First-principles data

| crystal | space group | theory | average electron effective mass [m₀] |
|---|---|---|---|
| tetragonal Fr2KMn2F7 | #139 | r²SCAN+U | 0.44 |